| Compound | Symmetry | System | Theory | Remark | Result |
|---|---|---|---|---|---|
| InAs(110) with a PbF2(110) overlayer | - | - | r²SCAN+rVV10 | - | interface separation energy 0.765 J/m^2; shortest interfacial contact distance 2.14 Å; interface dipole Δ -1.07 eV |
| orthorhombic CuGeO3 | No. 51 | Cu_Ge + Ge_Cu antisite pair, charge: 0 | r²SCAN+rVV10 | - | formation energy of a pair of neighbouring anti-site defects 2.16 eV |
| Os4Al13 | No. 12 | - | r2SCAN | - | ρ × λ (worst axis) 58.6 ×10⁻¹⁶ Ω m² |
| ordered MgGa1.5Al0.5O4 | No. 160 | -2.25% equibiaxial strain in (0001) | PBEsol | without LO-TO splitting | highest-frequency Γ mode without LO–TO splitting 742 cm⁻¹ |
| MgHf2Zr(1 1 0) slab | No. 99 | thickness t = 10.9 Å | PBEsol | - | work function 3.85 eV |
| wurtzite GaN | - | Cr_i center | HSE06 | further charges may be stable | no-phonon line energy for electron trapping by the defect in charge state +3 1.80 eV; E_rel (e⁻ capture at q = +3) 0.73 eV; mean phonon energy E_ph for capture of an electron by the +3 charge state 73 meV; lower bound to the Huang-Rhys S factor for electron capture at a centre in charge state +3 10.1; classical barrier for nonradiative electron capture in the +3 charge state 0.39 eV; PL band maximum ħω_max for radiative capture of a CBM electron in charge state +3 1.06 eV |
| AgMgCrF6 | No. 163 | - | HSE06 | - | calculated E_g^dir 5.03 eV |
| zinc-blende GaAs | F-43m | C on As's site next to interstitial H | HSE06 | - | binding energy E_b for p-type limit, E_F = E_v (positive means attraction) 1.42 eV; binding energy E_b for E_F = E_v + E_g/2 (positive means attraction) 1.42 eV; binding energy E_b for n-type limit, E_F = E_c (positive means attraction) 0.54 eV; binding energy E_b for neutral defects (positive means attraction) 2.77 eV |